compound; symmetry; system; method; calculated Eg (direct) [eV]
Cu1 Ga2 P1 S2; #119; [001] axis strained uniaxially by +1.5%; PBEsol; 0.437